According to r²SCAN, TaNbRh2 (P4/mmm) has an ε′(633 nm) of 8.2 and an ε_2 at 633 nm of 33. According to rev-vdW-DF2, Hf2 Se6 Ti1 (No. 12) has a formation energy of -1.3 eV per atom. According to r²SCAN, Ca2AuZn3 (Cm) has a √⟨v_F²⟩ of 5.21 10⁵ m/s, a plasma energy along the a direction of 3.93 eV, a plasma frequency along the b axis of 4.99 eV and a Drude plasma frequency for E ∥ c of 3.82 eV. According to r2SCAN+U, 8H-BaMnO3 (P63/mmc) (at 300 K) has a cutoff frequency for 50% of the phonon heat transport in 100 nm grains of 91 cm-1 and a cutoff frequency for 90% of the phonon heat transport in 100 nm grains of 363 cm-1. At the r2SCAN with HSE06 band edges level, the point defect V_In in In2 P4 Sn1 Zn1 (No. 121) shows a ZPL energy for hole capture by the -3 charge state of 1.10 eV, a relaxation energy E_rel (hole capture, initial charge -3) of 0.13 eV, an avg. phonon energy (h⁺ capture at q = -3) of 20 meV, a Huang–Rhys factor (lower bound) for hole capture in the -3 charge state of 6.6, a classical NMP hole-capture barrier (initial charge state -3) of 1.76 eV and a photoluminescence peak energy for radiative recombination of a valence-band hole with the defect in charge state -3 of 0.97 eV. At the r²SCAN level, Fe1 Ga2 Pt4 Zn1 (No. 123) shows a (ρλ)_max (worst transport axis) of 36.7 ×10⁻¹⁶ Ω m². According to r²SCAN, Y3MgAl (Cmcm) has a net magnetization of 0.0 μ_B/atom. At the PBEsol+DMFT at 600 K with a fixed double counting, paramagnetic level, As7 Cu9 Mn3 Sc2 (No. 174) shows a DMFT gap in the paramagnetic phase of 0.0 eV, a largest single-axis instantaneous local moment from dynamical mean-field theory of 3.86 μB and a largest long-time local moment (z component, paramagnetic DMFT) of 3.75 μB. At the r²SCAN level, Cr4 In1 S8 (No. 216) shows a reflectance at a wavelength of 450 nm of 29 %, a reflectance at a wavelength of 550 nm of 30 %, a reflectance at a wavelength of 633 nm of 28 % and a reflectance at a wavelength of 650 nm of 28 %. According to HSE06, Te6 Tl2 U3 (No. 12) has a computed E_g of 0.0 eV. At the r2SCAN+SOC level, electron transport in As2 Ba1 In2 (No. 10) (remark: The undoped crystal's own electrons and holes change the coefficient by 10 μV/K or more up to 10¹⁸ per cm³ at 900 K, and the second set's often at heavier doping and lower temperature too. Those values hang on the gap, and on giving electrons and holes the same relaxation time. r2SCAN usually makes a gap too narrow. HSE06 gives these bands a gap of 0.67 eV) shows a S at carrier concentration 1e+18 cm⁻³ and T = 600 K of -340 μV K⁻¹, a S at carrier concentration 1e+19 cm⁻³ and T = 600 K of -170 μV K⁻¹ and a S at carrier concentration 1e+20 cm⁻³ and T = 600 K of -85 μV K⁻¹. According to r²SCAN, Au5 Y6 Zn1 (No. 65) has a minimum yttrium–gold bond distance d_min of 2.98 Å and a minimum yttrium–zinc bond distance d_min of 3.11 Å.